## ordered CsI0.5Br0.5 in P4/mmm
PET-MAD-S 1.6 (machine-learned potential) results
volume of the unit cell: 178.3 Å³
number of atoms in the cell: 4
volume per atom: 44.57 Å³

## InGaPBi in Cc
LDA results
volume of the unit cell: 433.5 Å³
number of formula units Z: 4

## LiLu2Pt3 in P63/mmc
r2SCAN results
volume of the unit cell (Z = 2): 207.2 Å³

## AgAl2CuSe4 in I-4
r2SCAN results
volume of the unit cell: 369.1 Å³
number of atoms in the cell: 16

## GeMgO2S2Zn2 in Pmm2
MACE-MPA-0 (machine-learned potential) results
volume of the unit cell (8 atoms): 150.7 Å³
volume per atom: 18.84 Å³

## SeZn in P63/mmc
PET-MAD-S 1.6 (machine-learned potential) results
volume of the unit cell (Z = 2): 75.97 Å³
volume per atom: 18.99 Å³

## CaCl2 in Fm-3m
PBEsol results
volume of the unit cell (12 atoms): 291.3 Å³
volume per atom: 24.28 Å³

## F8I3Sb in P-1
SevenNet-0+D3(BJ) (machine-learned potential) results
volume of the unit cell (Z = 1): 259.2 Å³

## Rh2Co8Pt in C2/m
r2SCAN results
volume of the unit cell: 264.7 Å³
number of atoms in the cell: 22
volume per atom: 12.03 Å³

## MgZnSiAl2 in I4mm
r²SCAN+D4 results
volume of the unit cell: 174.1 Å³
number of formula units Z: 2

## KYCo2O6 in P4/mmm
PBEsol results
volume of the unit cell: 104.0 Å³
number of formula units Z: 1

## ordered Hg0.75Cd0.25H in Immm
r²SCAN+rVV10 results
volume of the unit cell: 346.1 Å³
number of atoms in the cell: 16

## CdMgO8V3 in P63mc
PBE+U results
volume of the unit cell: 307.3 Å³
number of formula units Z: 2

## Cu16MgY2 in R3m
r2SCAN results
volume of the unit cell (hexagonal axes, Z = 3): 781.5 Å³

## C40 Si2V in P6222
HSE06 results
volume of the unit cell: 111.3 Å³
number of atoms in the cell: 9

## CrMo5Ge2 in P-4m2
r2SCAN results
volume of the unit cell: 116.6 Å³
number of atoms in the cell: 8
volume per atom: 14.57 Å³